DFT results

We ran r2SCANh on AgZn₂GaSe₄ (space group I4̄) and found that its unit cell volume is 379.2 Å³, its number of atoms in the cell is 16 and its volume per atom is 23.70 Å³.
We ran DFT-r2SCAN on SrAg₄Zn (space group P6̄m2) and found that its cell volume V (Z = 1) is 126.5 Å³ and its volume per atom is 21.09 Å³.
When In₃Ga₂P₄Sb (space group R3m) is calculated with PET-OMat-S (machine-learned potential), the cell volume V (hexagonal axes) is 775.8 Å³ and the number of formula units Z is 3.
When AgAu2F8 (space group P-1) is calculated with r2SCAN+rVV10, the unit cell volume (Z = 1) is 156.8 Å³.
When Sc3Ag3Te2Se4 (space group C2/m) is calculated with PET-OMat-S (machine-learned potential), the volume of the conventional unit cell is 567.2 Å³, the number of atoms in the cell is 24 and the volume per atom is 23.63 Å³.
When Cu₄AuPO₄ (space group P4/nmm) is calculated with r2SCAN+rVV10, the conventional cell volume (Z = 2) is 275.0 Å³.
We ran r2SCAN+rVV10 on C₂H₃K₂O₅P (space group P2₁/c) and found that its conventional cell volume is 624.5 Å³ and its number of atoms in the cell is 52.
We ran optB88-vdW on Pt (space group Fm-3m) and found that its unit-cell volume is 63.13 Å³ and its number of atoms in the cell is 4.